Computed values

Li2CdSiS3Te (space group Cm) was studied in r2SCAN, where its conventional cell volume (16 atoms) equals 363.1 Å³.

LaAu2In2 (space group I4/mmm) was studied in vdW-DF3-opt2, where its conventional cell volume (Z = 2) equals 238.6 Å³.

Within r2SCANh, LiIn(CN2)2 (space group Pbcn) is found to have a conventional cell volume (Z = 4) of 377.3 Å³.

LuCCl (space group C2/m) was studied in r2SCAN+rVV10, where its conventional cell volume (Z = 4) equals 220.1 Å³.

Within PBE, GaAl2Sb3 (space group Imm2) is found to have a conventional cell volume of 361.2 Å³, a number of atoms in the cell of 12 and a volume per atom of 30.10 Å³.

SbBO4 (space group I41/amd) was studied in r2SCAN, where its conventional cell volume equals 215.5 Å³ and its number of atoms in the cell equals 24.

Within MACE-MPA-0 (machine-learned potential), Ni2PdGe (space group P4/mmm) is found to have a conventional cell volume of 50.80 Å³ and a number of atoms in the cell of 4.

ordered CdS0.4Se0.4Te0.2 (space group Imm2) was studied in Stillinger-Weber (force field), where its conventional cell volume equals 552.7 Å³ and its number of atoms in the cell equals 20.

In4Al3P7 (space group I-4m2) was studied in r2SCAN, where its conventional cell volume equals 653.8 Å³ and its number of atoms in the cell equals 28.

SnGe3Se2Te2 (space group Pm) was studied in rev-vdW-DF2, where its conventional cell volume equals 215.5 Å³ and its number of formula units Z equals 1.

Within SevenNet-0 (machine-learned potential), Ni2Cu4Al9 (space group P-3m1) is found to have a conventional cell volume (15 atoms) of 217.9 Å³.

Within HSE06, Rb2AgNbO4 (space group I-42m) is found to have a conventional cell volume (16 atoms) of 336.0 Å³ and a volume per atom of 21.00 Å³.

Sc2SnN (space group P63/mmc) was studied in r2SCAN, where its conventional cell volume (Z = 2) equals 135.4 Å³.

MgTiPtPd (space group F-43m) was studied in SOGGA11, where its conventional cell volume equals 256.2 Å³, its number of formula units Z equals 4 and its volume per atom equals 16.01 Å³.

HP-Bi2O3 (space group P31c) was studied in r2SCAN+rVV10, where its conventional cell volume equals 309.8 Å³ and its number of atoms in the cell equals 20.

W3Sn (space group Pm-3n) was studied in r2SCAN+rVV10, where its conventional cell volume equals 132.4 Å³ and its number of formula units Z equals 2.

half-Heusler HfCoBi was studied in PBEsol, where its conventional cell volume (12 atoms) equals 228.8 Å³.

Sc2O (space group P63mc) was studied in PBEsol, where its conventional cell volume equals 90.98 Å³ and its number of formula units Z equals 2.

BaSn2Bi (space group Cm) was studied in r2SCAN+rVV10, where its conventional cell volume equals 1037 Å³ and its number of formula units Z equals 8.

Within PBEsol, Y5C (space group R-3m) is found to have a conventional cell volume (hexagonal axes) of 482.4 Å³ and a number of atoms in the cell of 18.

Sc2Ta3Ir5 (space group Pmma) was studied in r2SCAN, where its conventional cell volume (Z = 8) equals 1318 Å³.

KCuIn2S4 (space group I-42m) was studied in r2SCAN+rVV10, where its conventional cell volume (Z = 2) equals 403.8 Å³.

SrPb2Cl6 (space group P3) was studied in r2SCAN+rVV10, where its conventional cell volume (Z = 1) equals 228.2 Å³.

CsCl-type RuSi (space group Pm-3m) was studied in PW91, where its conventional cell volume (Z = 1) equals 25.51 Å³.